* Ga4AsP3 [P-43m], electrons: r2SCAN + spin-orbit coupling 600 K Seebeck coefficient when doped to 1e+18 carriers per cubic centimeter -500 μV/K, 600 K Seebeck coefficient when doped to 1e+19 carriers per cubic centimeter -312 μV/K, 600 K Seebeck coefficient when doped to 1e+20 carriers per cubic centimeter -185 μV/K, 600 K Seebeck coefficient when doped to 1e+21 carriers per cubic centimeter -109 μV/K